Computed values

[DFT-r2SCAN] hexagonal iron vanadium sulfide (FeV₃S₆) (P6₃22): unit cell volume = 324.6 Å³, number of atoms in the cell = 20
[DFT-PBEsol] ScPd2Sb (Immm): unit cell volume = 138.2 Å³, number of atoms in the cell = 8
[DFT-r2SCAN] Sr7In3O2 (Cmmm): unit-cell volume = 688.1 Å³, number of atoms in the cell = 24
[DFT-PBE] orthorhombic potassium copper zirconium sulfide (KCuZrS₃) (Cmcm): volume of the conventional unit cell (24 atoms) = 530.6 Å³
[DFT (LDA)] rhombohedral Hf₂V₃Mn intermetallic (R3̄m): conventional cell volume (hexagonal axes) = 263.6 Å³, number of atoms in the cell = 18
[DFT-PBEsol] In2Al5GaP6Sb2 (Pm): volume of the unit cell = 378.0 Å³, number of atoms in the cell = 16
[PET-OMAD-S (machine-learned potential)] Cu3Au-type Ir₃Sc: conventional cell volume (Z = 1) = 59.10 Å³, volume per atom = 14.78 Å³
[DFT-PBEsol] hexagonal ZnTi₄GeC₂ (P6̄m2): unit cell volume (Z = 1) = 105.7 Å³
[r²SCAN+D3(BJ)] 2H-NbSe2 (P63/mmc): cell volume = 133.8 Å³, number of atoms in the cell = 6, volume per atom = 22.29 Å³
[DFT-r2SCAN] tetragonal Hf₂Au₃ intermetallic (P4/nmm): cell volume = 187.2 Å³, number of formula units Z = 2, volume per atom = 18.72 Å³
[MACE-MPA-0 (machine-learned potential)] orthorhombic TiZrPbCaO₆ (Pmm2) (remark: doubtful: it relaxed to a cell whose proportions differ from the given one's by over 8%): volume of the unit cell = 146.1 Å³, number of atoms in the cell = 10, volume per atom = 14.61 Å³
[PET-OMat-S (machine-learned potential)] TiTaRuCo (P4mm): unit-cell volume = 58.61 Å³, number of formula units Z = 1, volume per atom = 14.65 Å³